Computed values

When Y2Cu15Al2 (space group R-3m) is calculated with DFT-r2SCAN, the average atomic basin volume of yttrium from Bader analysis is 15.0 Å^3, the average atomic basin volume of copper from Bader analysis is 13.9 Å^3 and the average atomic basin volume of aluminum from Bader analysis is 10.7 Å^3. When the cesium americium chloride Cs₂AmCl₄ (space group I4/mmm) is calculated with r2SCAN+rVV10, the VBM offset between the two spin channels is 4.55 eV and the opposite-spin conduction band edge above the CBM is 0.17 eV.